{"compound": "Al4GaAgS8", "space_group": "P-42m", "method": "r2SCAN", "vibrational contribution to the free energy at 50 K [meV/atom]": 48, "vibrational contribution to the free energy at 100 K [meV/atom]": 45, "vibrational contribution to the free energy at 200 K [meV/atom]": 32, "vibrational contribution to the free energy at 298 K [meV/atom]": 9, "vibrational contribution to the free energy at 600 K [meV/atom]": -100, "vibrational contribution to the free energy at 1000 K [meV/atom]": -302}
{"compound": "InBiO3", "space_group": "R-3", "method": "r2SCAN", "vibrational contribution to the free energy at 50 K [meV/atom]": 50, "vibrational contribution to the free energy at 100 K [meV/atom]": 47, "vibrational contribution to the free energy at 200 K [meV/atom]": 33, "vibrational contribution to the free energy at 298 K [meV/atom]": 11, "vibrational contribution to the free energy at 600 K [meV/atom]": -97, "vibrational contribution to the free energy at 1000 K [meV/atom]": -298}
{"compound": "Fe2BP3O12", "space_group": "P6_3/m", "method": "r2SCAN+U", "vibrational contribution to the free energy at 50 K [meV/atom]": 100, "vibrational contribution to the free energy at 100 K [meV/atom]": 99, "vibrational contribution to the free energy at 200 K [meV/atom]": 93, "vibrational contribution to the free energy at 298 K [meV/atom]": 81, "vibrational contribution to the free energy at 600 K [meV/atom]": 13, "vibrational contribution to the free energy at 1000 K [meV/atom]": -126}
{"compound": "ZnSnGe2O6", "space_group": "C2/c", "method": "r2SCAN", "vibrational contribution to the free energy at 50 K [meV/atom]": 66, "vibrational contribution to the free energy at 100 K [meV/atom]": 63, "vibrational contribution to the free energy at 200 K [meV/atom]": 51, "vibrational contribution to the free energy at 298 K [meV/atom]": 31, "vibrational contribution to the free energy at 600 K [meV/atom]": -66, "vibrational contribution to the free energy at 1000 K [meV/atom]": -250}
{"compound": "WMo3S8", "space_group": "P-6m2", "method": "r2SCAN+rVV10", "vibrational contribution to the free energy at 50 K [meV/atom]": 54, "vibrational contribution to the free energy at 100 K [meV/atom]": 53, "vibrational contribution to the free energy at 200 K [meV/atom]": 44, "vibrational contribution to the free energy at 298 K [meV/atom]": 26, "vibrational contribution to the free energy at 600 K [meV/atom]": -67, "vibrational contribution to the free energy at 1000 K [meV/atom]": -247}
{"compound": "Al4CdO7", "space_group": "C2/c", "method": "r2SCAN", "vibrational contribution to the free energy at 50 K [meV/atom]": 85, "vibrational contribution to the free energy at 100 K [meV/atom]": 84, "vibrational contribution to the free energy at 200 K [meV/atom]": 77, "vibrational contribution to the free energy at 298 K [meV/atom]": 64, "vibrational contribution to the free energy at 600 K [meV/atom]": -8, "vibrational contribution to the free energy at 1000 K [meV/atom]": -155}
{"compound": "AlGaMgTeSe3", "space_group": "P1", "method": "r2SCAN+rVV10", "vibrational contribution to the free energy at 50 K [meV/atom]": 33, "vibrational contribution to the free energy at 100 K [meV/atom]": 28, "vibrational contribution to the free energy at 200 K [meV/atom]": 8, "vibrational contribution to the free energy at 298 K [meV/atom]": -23, "vibrational contribution to the free energy at 600 K [meV/atom]": -160, "vibrational contribution to the free energy at 1000 K [meV/atom]": -401}
{"compound": "InPSeS3", "space_group": "P1", "method": "r2SCAN+rVV10", "vibrational contribution to the free energy at 50 K [meV/atom]": 43, "vibrational contribution to the free energy at 100 K [meV/atom]": 38, "vibrational contribution to the free energy at 200 K [meV/atom]": 21, "vibrational contribution to the free energy at 298 K [meV/atom]": -7, "vibrational contribution to the free energy at 600 K [meV/atom]": -131, "vibrational contribution to the free energy at 1000 K [meV/atom]": -354}
{"compound": "WCu2Te4", "space_group": "P-42m", "method": "r2SCAN+rVV10", "vibrational contribution to the free energy at 50 K [meV/atom]": 23, "vibrational contribution to the free energy at 100 K [meV/atom]": 16, "vibrational contribution to the free energy at 200 K [meV/atom]": -10, "vibrational contribution to the free energy at 298 K [meV/atom]": -47, "vibrational contribution to the free energy at 600 K [meV/atom]": -206, "vibrational contribution to the free energy at 1000 K [meV/atom]": -477}
{"compound": "Al2Sr2SiO7", "space_group": "P2_1", "method": "r2SCAN", "vibrational contribution to the free energy at 50 K [meV/atom]": 80, "vibrational contribution to the free energy at 100 K [meV/atom]": 79, "vibrational contribution to the free energy at 200 K [meV/atom]": 71, "vibrational contribution to the free energy at 298 K [meV/atom]": 56, "vibrational contribution to the free energy at 600 K [meV/atom]": -22, "vibrational contribution to the free energy at 1000 K [meV/atom]": -180}
{"compound": "PtCuSr3O6", "space_group": "C2/c", "method": "r2SCAN", "vibrational contribution to the free energy at 50 K [meV/atom]": 55, "vibrational contribution to the free energy at 100 K [meV/atom]": 53, "vibrational contribution to the free energy at 200 K [meV/atom]": 42, "vibrational contribution to the free energy at 298 K [meV/atom]": 22, "vibrational contribution to the free energy at 600 K [meV/atom]": -78, "vibrational contribution to the free energy at 1000 K [meV/atom]": -266}
{"compound": "Zr2O9As2", "space_group": "C2/m", "method": "r2SCAN", "vibrational contribution to the free energy at 50 K [meV/atom]": 75, "vibrational contribution to the free energy at 100 K [meV/atom]": 73, "vibrational contribution to the free energy at 200 K [meV/atom]": 64, "vibrational contribution to the free energy at 298 K [meV/atom]": 48, "vibrational contribution to the free energy at 600 K [meV/atom]": -36, "vibrational contribution to the free energy at 1000 K [meV/atom]": -201}
{"compound": "CuSm2RbS4", "space_group": "Cmcm", "method": "r2SCAN", "vibrational contribution to the free energy at 50 K [meV/atom]": 30, "vibrational contribution to the free energy at 100 K [meV/atom]": 26, "vibrational contribution to the free energy at 200 K [meV/atom]": 5, "vibrational contribution to the free energy at 298 K [meV/atom]": -26, "vibrational contribution to the free energy at 600 K [meV/atom]": -164, "vibrational contribution to the free energy at 1000 K [meV/atom]": -407}
{"compound": "ZnCu2GeTeS3", "space_group": "Cm", "method": "r2SCAN", "vibrational contribution to the free energy at 50 K [meV/atom]": 34, "vibrational contribution to the free energy at 100 K [meV/atom]": 30, "vibrational contribution to the free energy at 200 K [meV/atom]": 11, "vibrational contribution to the free energy at 298 K [meV/atom]": -18, "vibrational contribution to the free energy at 600 K [meV/atom]": -150, "vibrational contribution to the free energy at 1000 K [meV/atom]": -384}
{"compound": "ZrHfO4", "space_group": "I4_1md", "method": "r2SCAN", "vibrational contribution to the free energy at 50 K [meV/atom]": 67, "vibrational contribution to the free energy at 100 K [meV/atom]": 66, "vibrational contribution to the free energy at 200 K [meV/atom]": 56, "vibrational contribution to the free energy at 298 K [meV/atom]": 39, "vibrational contribution to the free energy at 600 K [meV/atom]": -47, "vibrational contribution to the free energy at 1000 K [meV/atom]": -218}
{"compound": "LaBaBS4", "space_group": "P2_1/m", "method": "r2SCAN", "vibrational contribution to the free energy at 50 K [meV/atom]": 44, "vibrational contribution to the free energy at 100 K [meV/atom]": 40, "vibrational contribution to the free energy at 200 K [meV/atom]": 23, "vibrational contribution to the free energy at 298 K [meV/atom]": -4, "vibrational contribution to the free energy at 600 K [meV/atom]": -125, "vibrational contribution to the free energy at 1000 K [meV/atom]": -344}